First-principles data

Calculations on NbRhCuGa (F4̄3m) with DFT-r2SCAN yield an E(VB) − E(VB−1) of 0.00 eV.